First-principles data

crystal; space group; theory; ratio of bulk modulus to shear modulus; longitudinal elastic wave velocity (v_l) [km s⁻¹]; v_t [km s⁻¹]; Debye-averaged speed of sound [km s⁻¹]; Debye temp. [K]; minimum lattice thermal conductivity κ_min [W/(m·K)]
C6H6CuN8O4; P21/c, No. 14; r2SCAN+rVV10; 2.10; 4.04; 2.18; 2.44; 338; 1.0